Calculated properties

r2SCAN+U predicts that BaFeO2 (space group Fmm2) has a formation enthalpy of -2.21 eV atom⁻¹.
HSE06 hybrid DFT predicts that Ba2GaGeN (space group P21/m) has a formation enthalpy of -0.64 eV atom⁻¹.
PET-OMAD-S (machine-learned potential) predicts that Mg<sub>5</sub>Al<sub>3</sub> (space group Amm2, orthorhombic) has a formation enthalpy of 0.03 eV atom⁻¹.
r2SCAN meta-GGA gives Li<sub>3</sub>RhH<sub>4</sub> (space group Pmmm, orthorhombic) a formation enthalpy of -0.41 eV atom⁻¹.
r2SCAN+rVV10 gives ZrVCrIn (space group F-43m, cubic) a formation enthalpy of -0.24 eV atom⁻¹.
DFT (PBE) gives antiperovskite Fe3GaN (space group Pm-3m) a formation enthalpy of -0.16 eV atom⁻¹.
HSE06 hybrid DFT predicts that SrMgSn2O6 (space group R3) has a formation enthalpy of -2.15 eV atom⁻¹.
DFT (PBEsol) predicts that willemite-II Si3N4 (space group I-43d) has a formation enthalpy of -1.18 eV atom⁻¹. In the lab, Si3N4 (β, P63) shows a formation enthalpy of -827.8 kJ/mol.
r2SCANh gives RbTaO<sub>3</sub> (space group Amm2, orthorhombic) a formation enthalpy of -2.84 eV atom⁻¹.
r2SCAN+rVV10 gives AgCd2GaS4 (space group Pmn21) a formation enthalpy of -0.70 eV atom⁻¹.
r2SCAN meta-GGA gives CsGaMo2O8 (space group P-3) a formation enthalpy of -2.18 eV atom⁻¹.
r2SCAN meta-GGA gives MgIrGe (space group Pnma) a formation enthalpy of -0.53 eV atom⁻¹.